{"formula": "Pt2CdZn", "sg": "P4/mmm, No. 123", "xc": "r2SCAN with spin–orbit coupling", "remark": "The undoped crystal's own electrons and holes change the coefficient by 10 μV/K or more up to 10²¹ per cm³ at 300 K, up to 10²¹ at 600 K and up to 10²¹ at 900 K, and the second set's often at heavier doping and lower temperature too. Those values hang on the overlap, and on giving electrons and holes the same relaxation time", "Seebeck coefficient at zero doping and T = 300 K [μV/K]": 0, "Seebeck coefficient at zero doping and T = 600 K [μV/K]": 0, "Seebeck coefficient at zero doping and T = 900 K [μV/K]": 0}
{"formula": "BaNiC2", "sg": "Amm2, No. 38", "xc": "HSE06 with spin–orbit coupling", "S_a (undoped, 600 K) [μV/K]": -456, "S_a (undoped, 900 K) [μV/K]": -408, "b-axis Seebeck coefficient α_b (undoped, T = 600 K) [μV/K]": 92, "b-axis Seebeck coefficient α_b (undoped, T = 900 K) [μV/K]": 53, "Seebeck coefficient S_c of the undoped material at 600 K [μV/K]": 335, "Seebeck coefficient S_c of the undoped material at 900 K [μV/K]": 239}
{"formula": "LaYCrN4", "sg": "P2_1/m, No. 11", "xc": "r2SCAN with spin–orbit coupling", "intrinsic thermopower along the most conductive direction at 900 K [μV/K]": 130, "intrinsic Seebeck coefficient along the second most conductive axis at 900 K [μV/K]": -744, "zero-doping Seebeck coefficient at 900 K in the third most conductive principal direction [μV/K]": -324}
{"formula": "DyCuSn", "sg": "P6_3/mmc, No. 194", "xc": "r2SCAN with spin–orbit coupling", "remark": "The undoped crystal's own electrons and holes change the coefficient by 10 μV/K or more up to 10²¹ per cm³ at 300 K, up to 10²¹ at 600 K and up to 10²¹ at 900 K, and the second set's often at heavier doping and lower temperature too. Those values, of which some even have their sign reversed, hang on the overlap, and on giving electrons and holes the same relaxation time. r2SCAN can close a real gap. In the DFT code and without spin-orbit coupling, HSE06 gives these bands no gap", "S_a (undoped, 300 K) [μV/K]": -5, "S_a (undoped, 600 K) [μV/K]": -11, "S_a (undoped, 900 K) [μV/K]": -15, "Seebeck coefficient S_c of the undoped material at 300 K [μV/K]": 7, "Seebeck coefficient S_c of the undoped material at 600 K [μV/K]": 12, "Seebeck coefficient S_c of the undoped material at 900 K [μV/K]": 11}
{"formula": "BaSrPdO3", "sg": "C2/m", "xc": "r2SCAN with spin–orbit coupling", "remark": "The undoped crystal's own electrons and holes change the coefficient by 10 μV/K or more up to 10¹⁹ per cm³ at 600 K and up to 10²⁰ at 900 K, and the second set's often at heavier doping and lower temperature too. Those values, of which some even have their sign reversed, hang on the gap, and on giving electrons and holes the same relaxation time. r2SCAN usually makes a gap too narrow. HSE06 gives these bands a gap of 2.01 eV", "zero-doping Seebeck coefficient at 300 K in the third most conductive principal direction [μV/K]": -939, "zero-doping Seebeck coefficient at 600 K in the third most conductive principal direction [μV/K]": -479, "zero-doping Seebeck coefficient at 900 K in the third most conductive principal direction [μV/K]": -274}
{"formula": "BaMg3Sn2", "sg": "C2/m", "xc": "HSE06 with spin–orbit coupling", "intrinsic thermopower along the most conductive direction at 300 K [μV/K]": 16, "intrinsic thermopower along the most conductive direction at 600 K [μV/K]": 22, "intrinsic thermopower along the most conductive direction at 900 K [μV/K]": 28, "intrinsic Seebeck coefficient along the second most conductive axis at 300 K [μV/K]": 14, "intrinsic Seebeck coefficient along the second most conductive axis at 600 K [μV/K]": 24, "intrinsic Seebeck coefficient along the second most conductive axis at 900 K [μV/K]": -8}
{"formula": "HfS2", "sg": "R-3m, No. 166", "xc": "HSE06 with spin–orbit coupling", "Seebeck coefficient at zero doping and T = 900 K [μV/K]": -214}
{"formula": "Sr2Zn3O5", "sg": "Immm, No. 71", "xc": "r2SCAN with spin–orbit coupling", "remark": "The undoped crystal's own electrons and holes change the coefficient by 10 μV/K or more up to 10¹⁸ per cm³ at 900 K, and the second set's often at heavier doping and lower temperature too. Those values hang on the gap, and on giving electrons and holes the same relaxation time. r2SCAN usually makes a gap too narrow. HSE06 gives these bands a gap of 2.01 eV", "Seebeck coefficient at zero doping and T = 600 K [μV/K]": -472, "Seebeck coefficient at zero doping and T = 900 K [μV/K]": -317}
{"formula": "Sb2AsSe2", "sg": "C2/m, No. 12", "xc": "HSE06 with spin–orbit coupling", "zero-doping Seebeck coefficient at 300 K in the third most conductive principal direction [μV/K]": 214, "zero-doping Seebeck coefficient at 600 K in the third most conductive principal direction [μV/K]": 199, "zero-doping Seebeck coefficient at 900 K in the third most conductive principal direction [μV/K]": 212}
{"formula": "CaPt3O6", "sg": "Cmmm, No. 65", "xc": "r2SCAN with spin–orbit coupling", "remark": "The undoped crystal's own electrons and holes change the coefficient by 10 μV/K or more up to 10¹⁸ per cm³ at 300 K, up to 10²⁰ at 600 K and up to 10²⁰ at 900 K, and the second set's often at heavier doping and lower temperature too. Those values hang on the gap, and on giving electrons and holes the same relaxation time. r2SCAN usually makes a gap too narrow. HSE06 gives these bands a gap of 1.02 eV", "S_a (undoped, 300 K) [μV/K]": -551, "S_a (undoped, 600 K) [μV/K]": -362, "S_a (undoped, 900 K) [μV/K]": -304, "b-axis Seebeck coefficient α_b (undoped, T = 300 K) [μV/K]": -543, "b-axis Seebeck coefficient α_b (undoped, T = 600 K) [μV/K]": -401, "b-axis Seebeck coefficient α_b (undoped, T = 900 K) [μV/K]": -350}
{"formula": "YCuSnS3", "sg": "P2_1/m, No. 11", "xc": "r2SCAN with spin–orbit coupling", "Seebeck coefficient at zero doping and T = 900 K [μV/K]": -344}
{"formula": "Ag2SnSiTe4", "sg": "Fmm2, No. 42", "xc": "HSE06 with spin–orbit coupling", "Seebeck coefficient at zero doping and T = 600 K [μV/K]": -83, "Seebeck coefficient at zero doping and T = 900 K [μV/K]": -67}
{"formula": "Bi2Se2S", "sg": "R3m", "xc": "HSE06 with spin–orbit coupling", "Seebeck coefficient at zero doping and T = 300 K [μV/K]": -292, "Seebeck coefficient at zero doping and T = 600 K [μV/K]": -170, "Seebeck coefficient at zero doping and T = 900 K [μV/K]": -112}
{"formula": "Ca3TeS2", "sg": "P-3m1", "xc": "r2SCAN with spin–orbit coupling", "Seebeck coefficient at zero doping and T = 900 K [μV/K]": -295}
{"formula": "In2SeS", "sg": "P3m1, No. 156", "xc": "r2SCAN with spin–orbit coupling", "remark": "The undoped crystal's own electrons and holes change the coefficient by 10 μV/K or more up to 10¹⁸ per cm³ at 900 K, and the second set's often at heavier doping and lower temperature too. Those values hang on the gap, and on giving electrons and holes the same relaxation time. r2SCAN usually makes a gap too narrow. HSE06 gives these bands a gap of 1.04 eV", "S_a (undoped, 600 K) [μV/K]": -402, "S_a (undoped, 900 K) [μV/K]": -296, "Seebeck coefficient S_c of the undoped material at 600 K [μV/K]": -231, "Seebeck coefficient S_c of the undoped material at 900 K [μV/K]": -168}
{"formula": "AgInTeS", "sg": "Cc, No. 9", "xc": "r2SCAN with spin–orbit coupling", "remark": "The undoped crystal's own electrons and holes change the coefficient by 10 μV/K or more up to 10¹⁹ per cm³ at 900 K, and the second set's often at heavier doping and lower temperature too. Those values, of which some even have their sign reversed, hang on the gap, and on giving electrons and holes the same relaxation time. r2SCAN usually makes a gap too narrow. HSE06 gives these bands a gap of 1.09 eV", "Seebeck coefficient at zero doping and T = 600 K [μV/K]": -409, "Seebeck coefficient at zero doping and T = 900 K [μV/K]": -290}
{"formula": "CaB2C2", "sg": "I4/mcm, No. 140", "xc": "HSE06 with spin–orbit coupling", "Seebeck coefficient at zero doping and T = 600 K [μV/K]": 52, "Seebeck coefficient at zero doping and T = 900 K [μV/K]": 27}
{"formula": "CuAsO3", "sg": "R-3, No. 148", "xc": "r2SCAN with spin–orbit coupling", "remark": "The undoped crystal's own electrons and holes change the coefficient by 10 μV/K or more up to 10²¹ per cm³ at 300 K, up to 10²¹ at 600 K and up to 10²¹ at 900 K, and the second set's often at heavier doping and lower temperature too. Those values, of which some even have their sign reversed, hang on the overlap, and on giving electrons and holes the same relaxation time. r2SCAN can close a real gap. HSE06 gives these bands a gap of 0.80 eV; The holes are so heavy that they may hop rather than move in bands, which the calculation assumes", "S_a (undoped, 300 K) [μV/K]": -51, "S_a (undoped, 600 K) [μV/K]": -63, "S_a (undoped, 900 K) [μV/K]": -68, "Seebeck coefficient S_c of the undoped material at 300 K [μV/K]": -33, "Seebeck coefficient S_c of the undoped material at 600 K [μV/K]": -54, "Seebeck coefficient S_c of the undoped material at 900 K [μV/K]": -61}
{"formula": "CuGeAsS", "sg": "R3m", "xc": "r2SCAN with spin–orbit coupling", "remark": "The undoped crystal's own electrons and holes change the coefficient by 10 μV/K or more up to 10²⁰ per cm³ at 300 K, up to 10²⁰ at 600 K and up to 10²¹ at 900 K, and the second set's often at heavier doping and lower temperature too. Those values, of which some even have their sign reversed, hang on the overlap, and on giving electrons and holes the same relaxation time. r2SCAN can close a real gap. HSE06 gives these bands a gap of 0.40 eV", "S_a (undoped, 300 K) [μV/K]": -56, "S_a (undoped, 600 K) [μV/K]": -64, "S_a (undoped, 900 K) [μV/K]": -70, "Seebeck coefficient S_c of the undoped material at 300 K [μV/K]": -110, "Seebeck coefficient S_c of the undoped material at 600 K [μV/K]": -117, "Seebeck coefficient S_c of the undoped material at 900 K [μV/K]": -120}
{"formula": "CsSb2S4", "sg": "P-1, No. 2", "xc": "r2SCAN with spin–orbit coupling", "intrinsic thermopower along the most conductive direction at 900 K [μV/K]": -634, "intrinsic Seebeck coefficient along the second most conductive axis at 900 K [μV/K]": 216}
{"formula": "Na2Cu4S3", "sg": "C2/m, No. 12", "xc": "r2SCAN with spin–orbit coupling", "remark": "The undoped crystal's own electrons and holes change the coefficient by 10 μV/K or more up to 10¹⁹ per cm³ at 300 K, up to 10²⁰ at 600 K and up to 10²⁰ at 900 K, and the second set's often at heavier doping and lower temperature too. Those values hang on the gap, and on giving electrons and holes the same relaxation time. r2SCAN usually makes a gap too narrow. HSE06 gives these bands a gap of 0.78 eV", "Seebeck coefficient at zero doping and T = 300 K [μV/K]": 44, "Seebeck coefficient at zero doping and T = 600 K [μV/K]": 53, "Seebeck coefficient at zero doping and T = 900 K [μV/K]": 56}
{"formula": "Bi2SeS2", "sg": "Immm, No. 71", "xc": "HSE06 with spin–orbit coupling", "Seebeck coefficient S_c of the undoped material at 300 K [μV/K]": -145, "Seebeck coefficient S_c of the undoped material at 600 K [μV/K]": -200, "Seebeck coefficient S_c of the undoped material at 900 K [μV/K]": -221}
{"formula": "TaPtS5", "sg": "Cmcm, No. 63", "xc": "HSE06 with spin–orbit coupling", "Seebeck coefficient S_c of the undoped material at 300 K [μV/K]": 9, "Seebeck coefficient S_c of the undoped material at 600 K [μV/K]": 16, "Seebeck coefficient S_c of the undoped material at 900 K [μV/K]": 16}
{"formula": "alpha-RuP4", "sg": "P2_1/c, No. 14", "xc": "HSE06 with spin–orbit coupling", "Seebeck coefficient at zero doping and T = 900 K [μV/K]": 194}
{"formula": "monoclinic Ag2CO3", "xc": "r2SCAN with spin–orbit coupling", "remark": "The undoped crystal's own electrons and holes change the coefficient by 10 μV/K or more up to 10¹⁸ per cm³ at 600 K and up to 10¹⁹ at 900 K, and the second set's often at heavier doping and lower temperature too. Those values hang on the gap, and on giving electrons and holes the same relaxation time. r2SCAN usually makes a gap too narrow. HSE06 gives these bands a gap of 1.87 eV", "Seebeck coefficient at zero doping and T = 600 K [μV/K]": -157, "Seebeck coefficient at zero doping and T = 900 K [μV/K]": -110}
{"formula": "Ag2PdO2", "sg": "Immm, No. 71", "xc": "r2SCAN with spin–orbit coupling", "remark": "The undoped crystal's own electrons and holes change the coefficient by 10 μV/K or more up to 10¹⁸ per cm³ at 300 K, up to 10²⁰ at 600 K and up to 10²⁰ at 900 K, and the second set's often at heavier doping and lower temperature too. Those values, of which some even have their sign reversed, hang on the gap, and on giving electrons and holes the same relaxation time. r2SCAN usually makes a gap too narrow. HSE06 gives these bands a gap of 1.10 eV", "Seebeck coefficient S_c of the undoped material at 300 K [μV/K]": -512, "Seebeck coefficient S_c of the undoped material at 600 K [μV/K]": -267, "Seebeck coefficient S_c of the undoped material at 900 K [μV/K]": -193}
{"formula": "Bi2Ge2S5", "sg": "P-3m1, No. 164", "xc": "r2SCAN with spin–orbit coupling", "remark": "The undoped crystal's own electrons and holes change the coefficient by 10 μV/K or more up to 10¹⁹ per cm³ at 600 K and up to 10²⁰ at 900 K, and the second set's often at heavier doping and lower temperature too. Those values hang on the gap, and on giving electrons and holes the same relaxation time. r2SCAN usually makes a gap too narrow. HSE06 gives these bands a gap of 0.62 eV", "Seebeck coefficient S_c of the undoped material at 300 K [μV/K]": 610, "Seebeck coefficient S_c of the undoped material at 600 K [μV/K]": 476, "Seebeck coefficient S_c of the undoped material at 900 K [μV/K]": 384}
{"formula": "Ag2GeTe3", "sg": "Cc, No. 9", "xc": "HSE06 with spin–orbit coupling", "zero-doping Seebeck coefficient at 300 K in the third most conductive principal direction [μV/K]": -364, "zero-doping Seebeck coefficient at 600 K in the third most conductive principal direction [μV/K]": -211, "zero-doping Seebeck coefficient at 900 K in the third most conductive principal direction [μV/K]": -74}
{"formula": "HgCd4Te5", "sg": "R3m, No. 160", "xc": "r2SCAN with spin–orbit coupling", "remark": "The undoped crystal's own electrons and holes change the coefficient by 10 μV/K or more up to 10¹⁸ per cm³ at 600 K and up to 10¹⁹ at 900 K, and the second set's often at heavier doping and lower temperature too. Those values, of which some even have their sign reversed, hang on the gap, and on giving electrons and holes the same relaxation time. r2SCAN usually makes a gap too narrow. HSE06 gives these bands a gap of 0.75 eV", "S_a (undoped, 300 K) [μV/K]": -455, "S_a (undoped, 600 K) [μV/K]": -260, "S_a (undoped, 900 K) [μV/K]": -192}
{"formula": "PtSe2", "sg": "R-3m, No. 166", "xc": "HSE06 with spin–orbit coupling", "Seebeck coefficient at zero doping and T = 300 K [μV/K]": -374, "Seebeck coefficient at zero doping and T = 600 K [μV/K]": -225, "Seebeck coefficient at zero doping and T = 900 K [μV/K]": -174}
{"formula": "AgAuCl4", "sg": "C2/c, No. 15", "xc": "r2SCAN with spin–orbit coupling", "remark": "The undoped crystal's own electrons and holes change the coefficient by 10 μV/K or more up to 10¹⁸ per cm³ at 600 K and up to 10¹⁹ at 900 K, and the second set's often at heavier doping and lower temperature too. Those values, of which some even have their sign reversed, hang on the gap, and on giving electrons and holes the same relaxation time. r2SCAN usually makes a gap too narrow. HSE06 gives these bands a gap of 1.83 eV", "intrinsic thermopower along the most conductive direction at 600 K [μV/K]": -480, "intrinsic thermopower along the most conductive direction at 900 K [μV/K]": -364, "intrinsic Seebeck coefficient along the second most conductive axis at 600 K [μV/K]": -285, "intrinsic Seebeck coefficient along the second most conductive axis at 900 K [μV/K]": -173, "zero-doping Seebeck coefficient at 600 K in the third most conductive principal direction [μV/K]": 268, "zero-doping Seebeck coefficient at 900 K in the third most conductive principal direction [μV/K]": 156}
{"formula": "NbNiTe5", "sg": "Cmcm, No. 63", "xc": "HSE06 with spin–orbit coupling", "S_a (undoped, 300 K) [μV/K]": 4, "S_a (undoped, 600 K) [μV/K]": 6, "S_a (undoped, 900 K) [μV/K]": 9, "b-axis Seebeck coefficient α_b (undoped, T = 300 K) [μV/K]": 17, "b-axis Seebeck coefficient α_b (undoped, T = 600 K) [μV/K]": 25, "b-axis Seebeck coefficient α_b (undoped, T = 900 K) [μV/K]": 31}